Simulation summary

[r²SCAN] AgGa4Al3 [C2/m]: number of 3p electrons per aluminum atom in filled states = 2.0, EF-referenced center of mass of the occupied Al 3p partial DOS = -4.46 eV
[r²SCAN] Zn3BeSe4 [P-43m]: calculated density = 5.09 g cm⁻³, energy relative to competing phases = 17 meV per atom, E_coh = 3.15 eV/atom
[r²SCAN] K2Pd(CN)4 [P21/c]: number of 2p electrons per nitrogen atom in filled states = 3.7, centre of gravity of the occupied N 2p states with respect to the top of the valence band = -2.33 eV
[r²SCAN] LuGdO3 [Ia-3], random alloy: formation enthalpy = -3.78 eV/atom
[r²SCAN] Sc4Rh3Ir (100) [I4/mmm]: surface energy σ = 1.88 J/m²
[r²SCAN] K2CN2 [C2/m], 300 K: phonon frequency below which 50% of the heat is carried = 77 cm⁻¹, phonon frequency below which 90% of the heat is carried = 140 cm⁻¹
[r²SCAN] Mg5Pd6Sn [Cmmm]: intraband plasma frequency = 6.07 eV, RMS Fermi velocity = 7.82 ×10⁵ m/s, bulk resistivity × electron mean free path = 11.1 ×10⁻¹⁶ Ω m², lowest plasma frequency ωp = 5.34 eV, maximum Drude plasma frequency = 6.46 eV, ρλ product along the best axis = 10.2 ×10⁻¹⁶ Ω m²
[HSE] MgGaMoO4 (001) [Imma], Mg2O4-terminated, with Ga beneath, from the bulk band edges: valence band maximum below the vacuum level = 5.50 eV
[r²SCAN] Mn2Fe [Cm]: mean atomic volume = 13.0 Å3/atom
[r²SCAN] BaZnO2 [Cmcm]: distance to the convex hull = 6 meV per atom, E_coh = 4.55 eV/atom, calculated density = 6.29 g cm⁻³
[OFR2] MgLaGa2Al [I-4m2]: near-Fermi-level density of states (DOS, window half-width ≈ 0.4 eV) = 0.434 states/eV per atom
[HSE] Ag2CdSiTe4 [Pmn21]: calculated bandgap energy = 1.16 eV
[HSE] Sr2CaCl6 [P42/mnm]: calculated minimum direct band gap = 6.74 eV, bandgap calculated with spin–orbit coupling (SOC) = 6.73 eV
[r²SCAN] CaNi9Zn2 [P4/mbm]: calcium 3d density of states at the Fermi energy per eV per calcium atom = 0.18, nickel 3d density of states at the Fermi energy per eV per nickel atom = 0.63, zinc 3d density of states at the Fermi energy per eV per zinc atom = 0.009
[r²SCAN] Rb2Zr(IO3)6 [R-3]: distance to the convex hull = 0.0 meV per atom, E_coh = 3.39 eV/atom, calculated density = 4.81 g cm⁻³, energy of formation including the spin-orbit interaction = -0.939 eV/atom
[r²SCAN+rVV10] C12H10Co2O11S2 [C2/c]: Vzz(Co) = 9.87 ×10²¹ V/m², EFG asymmetry (Co) = 0.89, absolute value of the nuclear quadrupole coupling constant of cobalt = 100 MHz, highest zero-field quadrupole resonance frequency of the Co nuclei = 19.6 MHz, Vzz(S) = 15.6 ×10²¹ V/m², EFG asymmetry (S) = 0.41
[r²SCAN] Ba5Ag5Zn2 [C2/m]: mean Bader effective charge QB of Ba = 1.16 e, mean Bader effective charge QB of Ag = -1.00 e, mean Bader effective charge QB of Zn = -0.40 e
[r²SCAN+U] Bi2Mn2O7 [Fd-3m]: formation enthalpy = -1.60 eV/atom
[r²SCAN+rVV10] Y2Sc2BiSb [I4mm]: λ at the reflectance dip = 600 nm, reflectivity at the dip wavelength = 31 %
[r²SCAN] Au2BiP2 [Cmcm]: reflectance at a wavelength of 450 nm = 47 %, reflectance at a wavelength of 550 nm = 54 %, reflectance at a wavelength of 633 nm = 54 %, reflectance at a wavelength of 650 nm = 55 %
[GGA-PBEsol] CaCdSn3O8 [Cm]: lowest zone-centre optic mode frequency (negative when imaginary) = 103.8 cm⁻¹, mean high-frequency relative permittivity = 4.115, zero-frequency electronic refractive index (directional average) = 2.029
[r²SCAN] Ni3Cu2 [R-3m]: N(EF) = 1.05 per eV per atom
[r²SCAN] RuRh2NiAl4 [P4mm], neutral v_Al (next to 6 Al, 4 Rh and 4 Ru), 32-site supercell: near-Fermi-level density of states (DOS, window half-width ≈ 0.4 eV) = 0.391 states/eV per atom
[r²SCAN] DyMn2 [Cmcm]: elastic modulus c11 = 120 GPa, elastic modulus c12 = 29.0 GPa, elastic modulus c13 = 15.2 GPa, elastic modulus c22 = 103 GPa, elastic modulus c23 = 26.9 GPa, elastic modulus c33 = 125 GPa
[r²SCAN] Y6IrS5 [C2/m]: λ at the reflectance dip = 510 nm, reflectivity at the dip wavelength = 23 %
[r²SCAN] Fe8Sn [R-3], (10-10) surface: E_vac − EF = 4.63 eV
[RPA@r²SCAN] TaNbSn [I4mm]: formation enthalpy = -0.18 eV/atom
[r²SCAN] HfRhZn2 [Pmmn]: G-modulus = 56.8 GPa, tensile modulus = 151 GPa, Poisson's ratio ν = 0.33, calculated density = 11.1 g cm⁻³, bulk modulus B = 147 GPa, universal elastic anisotropy (AU) = 0.25
[r²SCAN] Be2Si2SbAs3 [Pmma]: mean atomic volume = 20.2 Å3/atom
[rVV10] SnZnSe2 [R3m]: calculated smallest direct gap = 0.732 eV
[r²SCAN+rVV10] F-43m TiNiSn(100) on I4/mmm Sr2ZnN2(001): work of separation per unit area = 1.30 J/m², shortest interatomic distance across the interface = 1.82 Å, interface dipole potential step ΔV = 2.52 eV
[DFT-LDA] AlFBrI [R3m]: calculated bandgap energy = 0.92 eV